Simulation summary

crystal, symmetry, method, result
Cs2CaCl4, I4/mmm, r2SCAN+rVV10, cell volume (14 atoms) 486.9 Å³; volume per atom 34.78 Å³
CsKNb₂Se₆, Cm, r2SCAN+rVV10, cell volume 576.4 Å³; number of formula units Z 2
Ga₄Al₂P₃Sb₃, Cm, DFT-PBE, conventional cell volume 602.9 Å³; number of atoms in the cell 24; volume per atom 25.12 Å³
zinc-blende CdS, F-43m, DFT-PBEsol, unit cell volume 198.4 Å³; number of atoms in the cell 8
K₆Pb₂O₅, P-1, DFT-r2SCAN, cell volume 591.8 Å³; number of formula units Z 2
Sr₂NbPbO₆, P4/mmm, vdW-DF-C09, unit-cell volume 147.7 Å³; number of formula units Z 1
Si3GeSn2, I-4m2, GFN1-xTB (tight binding), unit cell volume (12 atoms) 308.9 Å³
HfSi₂O₆, P4₂/mnm, DFT-r2SCAN, unit-cell volume (Z = 2) 167.6 Å³
Sr₃Sc₂O₆, I4/mmm, DFT-r2SCAN, unit cell volume (Z = 2) 330.2 Å³; volume per atom 15.01 Å³
MgNiPdAl, I4/mmm, DFT-r2SCAN, conventional cell volume (16 atoms) 223.2 Å³
PrAuIn, P-62m, DFT-r2SCAN, conventional cell volume (Z = 3) 222.8 Å³
WVN₂, P-6m2, DFT (LDA), conventional cell volume 36.29 Å³; number of formula units Z 1
ordered Ge₁.₅Si₁.₅N₄, R-3m, PET-OMAD-S (machine-learned potential), "unit-cell volume (hexagonal axes, 42 atoms) 383.1 Å³"
NiRh₄Pt₅, Pmmm, DFT-r2SCAN, unit cell volume 142.9 Å³; number of formula units Z 1; volume per atom 14.29 Å³
BaHf₂Sn₄, I4/mmm, DFT-r2SCAN, conventional cell volume 363.2 Å³; number of atoms in the cell 14
SrGa4, I4/mmm, DFT-PBEsol, cell volume 205.2 Å³; number of formula units Z 2; volume per atom 20.52 Å³
Ca4SbBr5, C2/m, r2SCAN+rVV10, unit cell volume 650.6 Å³; number of formula units Z 2
Ta₄GeTe₂, I4/mmm, DFT-PBE, cell volume V (14 atoms) 298.6 Å³
Li₃In, P4/mmm, DFT-r2SCAN, unit cell volume 74.48 Å³; number of atoms in the cell 4
Si, P6₃/mmc, PET-OMAD-S (machine-learned potential), cell volume V (4 atoms) 55.90 Å³; volume per atom 13.97 Å³
SrAuSn, P-6m2, DFT-r2SCAN, cell volume V 81.85 Å³; number of formula units Z 1
Li₂PtAl, F-43m, PET-OMat-S (machine-learned potential), unit cell volume 220.9 Å³; number of atoms in the cell 16
La₅AgSe₈, I-4, PET-MAD-S 1.6 (machine-learned potential), unit cell volume (28 atoms) 750.8 Å³
ScAlO₃, C2/m, rigid-ion Morse (force field), cell volume (Z = 4) 208.4 Å³